Calculated properties

At the DFT-r2SCAN level, InZn3Sr3 (Cmcm) shows a Sr 4d partial density of states at the Fermi level per eV per Sr atom of 0.58, a Zn 3d partial density of states at the Fermi level per eV per Zn atom of 0.006, an In 5s partial density of states at the Fermi level per eV per In atom of 0.016 and an In 5p partial density of states at the Fermi level per eV per In atom of 0.41.
According to HSE06+D3, CuGeAsTe (R3m) has a total magnetic moment per atom of 0.00 μB/atom.
At the DFT-r2SCAN level, Ba3YPd2O9 (P63/mmc) shows a minimum Pd–O interatomic distance of 1.95 Å, a minimum Y–O interatomic distance of 2.18 Å and a minimum Ba–O interatomic distance of 2.94 Å.
At the r2SCAN+U level, SrCoSe2O8 (R-3) (temperature: 300 K) shows a lattice thermal conductivity (kL) of 1.4 W/(m K), a lattice thermal conductivity without isotope scattering of 1.4 W/(m K), a κ_lat (grain size 100 nm) of 1.3 W/(m K), a lattice thermal diffusivity (D_lat) of 0.58 mm²/s, a ρc_v of 2.41 MJ/(m³ K) and a heat-capacity-weighted anharmonic phonon linewidth as a percentage of frequency of 4.6.
At the DFT-r2SCAN level, V8Ga2Al (C2/m) shows a bulk modulus of 144 GPa.
According to HSE06+D3, Y2CI2 (R-3m) has an E_form of -1.22 eV/atom.
At the DFT-r2SCAN level, Y2Zn2Ge3 (Cmcm) shows a volume per atom of 19.9 A^3/atom.
According to DFT-r2SCAN, ZnNi5Fe4 (P4/m) has a total magnetic moment per atom of 1.46 μB/atom.
According to DFT-PBEsol, PtIr3P2(101) (I4_1md) has an E_surf of 1.84 J m⁻².
At the DFT-r2SCAN level, Ga2Sc (I4_1/amd) shows a ħω_p (intraband, unscreened) of 3.71 eV, a lowest bare plasma energy over all polarisations of 2.81 eV, a lowest volume plasmon energy Ep of 14.47 eV, a plasmonic FOM (−Re ε/Im ε) at 633 nm of 0.10, a percentage of solar radiation absorbed by an opaque slab of 36 % and a visible light transmittance of a 10 nm film of 17 %.
According to DFT-r2SCAN, AgCa2BaF8 (P-1) has a calcium electric field gradient (Vzz) of 1.48 ×10²¹ V/m², an electric field gradient asymmetry η at the calcium nucleus of 0.84, a modulus of the calcium nuclear quadrupole coupling e²Qq/h of 1.46 MHz and a highest NQR transition frequency for Ca of 0.290 MHz.
At the DFT-r2SCAN level, Hf3Pd2Zn7 (R-3m) shows a minimum Zn–Zn interatomic distance of 2.52 Å, a minimum Pd–Zn interatomic distance of 2.58 Å, a minimum Hf–Pd interatomic distance of 2.95 Å and a minimum Hf–Zn interatomic distance of 2.98 Å.